{"formula": "AlRhIrMg", "sg": "F-43m, #216", "case": "(110) surface plane, 10.7 Å film", "xc": "WC", "remark": "doubtful: it includes the strain energy of another functional's geometry", "surface energy γ [J m⁻²]": 2.1}
{"formula": "Mn2As2O7", "sg": "C2/m, #12", "case": "(110) surface plane, 15.7 Å film", "xc": "r2SCAN+rVV10", "remark": "not the ground state", "surface energy γ [J m⁻²]": 0.7}
{"formula": "Sm2HgO4", "sg": "C2/m", "case": "(201) surface", "xc": "r2SCAN", "surface energy γ [J m⁻²]": 0.7}
{"formula": "Bi15Po2O16Cl15", "sg": "P4mm, #99", "case": "(001) surface plane", "xc": "r2SCAN+rVV10", "surface energy γ [J m⁻²]": 0.2}
{"formula": "CoBaP2O7", "sg": "P-1, #2", "case": "(010) surface plane, outermost layer CoO2, subsurface O", "xc": "r2SCAN+U", "surface energy γ [J m⁻²]": 0.4}
{"formula": "FeCa6N5", "sg": "Pbcm, #57", "case": "(112) surface plane", "xc": "r2SCAN", "surface energy γ [J m⁻²]": 0.8}
{"formula": "TiPbO3", "sg": "R3m, #160", "case": "(0001) surface plane", "xc": "r2SCAN", "remark": "may be polar", "surface energy γ [J m⁻²]": 1.0}
{"formula": "Sc2PtSn", "sg": "P4/mmm", "case": "(110) surface, 4.6 Å film", "xc": "PBEsol", "surface energy γ [J m⁻²]": 1.1}
{"formula": "C12H10O2PbS2", "sg": "P21/c, #14", "case": "(101) surface plane, outermost layer H, subsurface a half layer of H4C2O2, 2 C and H", "xc": "r2SCAN+rVV10", "surface energy γ [J m⁻²]": 0.2}
{"formula": "Ca6NiAu5", "sg": "P4/mmm", "case": "(101) surface, no spin", "xc": "r2SCAN", "surface energy γ [J m⁻²]": 0.8}
{"formula": "InAl2P3", "sg": "Imm2", "case": "(010) surface", "xc": "r2SCAN", "surface energy γ [J m⁻²]": 0.9}
{"formula": "Bi8SiF6", "sg": "C2/c, #15", "case": "(010) surface plane", "xc": "r2SCAN", "surface energy γ [J m⁻²]": 0.1}
{"formula": "Al2Ti", "sg": "Pmmn, #59", "case": "(010) surface plane, 3.7 Å film", "xc": "SevenNet-0 (machine-learned potential)", "surface energy γ [J m⁻²]": 1.3}
{"formula": "LaInOSe2", "sg": "P4/nmm", "case": "(100) surface, 4.1 Å film", "xc": "HSE06", "surface energy γ [J m⁻²]": 0.3}
{"formula": "InTlCa2", "sg": "Fm-3m, #225", "case": "(110) surface plane", "xc": "r2SCAN", "surface energy γ [J m⁻²]": 0.7}
{"formula": "AlP", "sg": "P42/mnm", "case": "(100) surface", "xc": "r2SCAN", "surface energy γ [J m⁻²]": 0.7}